{"formula": "monoclinic C8H7NO6", "sg": "P21/m", "xc": "r²SCAN+rVV10 shifted to the HSE06 gap", "threshold energy for direct absorption of 1 per micrometer [eV]": 4.48, "calculated onset energy in excess of the band gap Eg [eV]": 0.24, "threshold energy for direct absorption of 10 per micrometer [eV]": 5.27, "α_dir(589 nm) [per μm]": 0.00, "ideal PCE at 0.5 μm absorber thickness (direct transitions only) [%]": 0.0}
{"formula": "orthorhombic La3Pd2Pt", "sg": "Cmmm", "xc": "r2SCAN", "number of 5d electrons per lanthanum atom in filled states": 2.1, "occupied La 5d band center relative to the Fermi level [eV]": -2.58, "number of 4f electrons per lanthanum atom in filled states": 0.2, "occupied La 4f band center relative to the Fermi level [eV]": -2.38, "number of 4d electrons per palladium atom in filled states": 9.3, "occupied Pd 4d band center relative to the Fermi level [eV]": -3.24}
{"formula": "tetragonal Au4Sb3SnSr2", "sg": "P-4m2", "xc": "r²SCAN+rVV10", "wavelength of the dip in R(λ) [nm]": 690, "dip reflectivity R_dip [%]": 45}
{"formula": "rhombohedral Mn3O6W", "sg": "R3", "case": "at 300 K", "xc": "r²SCAN+U", "phonon thermal conductivity along the a axis [W/mK]": 3.6, "lattice thermal conductivity along the b axis [W/mK]": 3.6, "lattice thermal conductivity κl in the c direction [W/mK]": 3.3}
{"formula": "rhombohedral Cs3Np3Se8Zr", "sg": "R-3m", "xc": "r²SCAN+rVV10", "Np-site μ_spin magnitude (incl. SOC) [Bohr magnetons]": 3.57, "net spin moment with SOC [μB per formula unit]": 11.63}
{"formula": "amorphous Si68Ca25Zr7 oxynitride with 5% N", "xc": "r²SCAN with HSE06's shift", "remark": "a learned potential made the glass", "calculated Eg (Tauc) [eV]": 5.673, "index of refraction (n) for 633 nm light": 1.620}
{"formula": "NaLaAuBi", "sg": "F-43m", "xc": "PET-OMat-S (machine-learned potential)", "softest optical mode frequency at q = 0 (negative if unstable) [cm-1]": 44.41}
{"formula": "tetragonal Ca4MgSe4Te", "sg": "I4/m", "xc": "r²SCAN+rVV10", "calculated electronic band gap [eV]": 2.4}
{"formula": "tetragonal CaCuGe2Mg", "sg": "I-4m2", "xc": "r2SCAN", "Mg quadrupolar coupling magnitude [MHz]": 3.79, "maximum magnesium nuclear quadrupole resonance (NQR) frequency [MHz]": 1.14, "principal component of the electric field gradient at the copper site [×10²¹ V/m²]": -1.14, "quadrupole asymmetry parameter for copper": 0.00, "Cu quadrupolar coupling magnitude [MHz]": 6.06, "maximum copper nuclear quadrupole resonance (NQR) frequency [MHz]": 3.03}
{"formula": "HoGaO3", "sg": "Pnma", "case": "at 600 K", "xc": "r2SCAN", "phonon thermal conductivity along the a axis [W/mK]": 3.4, "lattice thermal conductivity along the b axis [W/mK]": 3.6, "lattice thermal conductivity κl in the c direction [W/mK]": 3.5}
{"formula": "InPaO4", "sg": "P2/c", "xc": "HSE06", "calculated smallest valence-to-conduction band separation at the same k-point [eV]": 4.89}
{"formula": "CsCuS", "sg": "Cmcm", "xc": "r²SCAN+rVV10", "energy above the convex hull [meV/atom]": 0.0, "cohesive energy [eV per atom]": 3.55, "calculated density [g/cm^3]": 3.88}
{"formula": "Fe6Ga2Al", "sg": "C2/m", "xc": "r2SCAN", "total magnetic moment per atom [μB/atom]": 1.7}
{"formula": "triclinic Ge8SSe7", "sg": "P-1", "xc": "r²SCAN+rVV10", "energy above the convex hull [meV/atom]": 30, "cohesive energy [eV per atom]": 3.62, "calculated density [g/cm^3]": 5.18}
{"formula": "B2 YAu", "sg": "Pm-3m", "xc": "r2SCAN", "TCR at 300 K [% per K]": 0.34, "volume resistivity at 77 K [μΩ cm]": 6.5, "8 nm wire resistivity at 300 K along the best of three axes [μΩ cm]": 37, "current-weighted electron mean free path at 300 K [nm]": 4.7, "transport relaxation time τtr (Drude model, 300 K) [fs]": 5.8, "Wiedemann–Franz electronic thermal conductivity at 300 K [W/mK]": 27}
{"formula": "orthorhombic Br2IV", "sg": "Ama2", "case": "spins parallel", "xc": "vdW-DF2", "total magnetic moment per atom [μB/atom]": 0.5}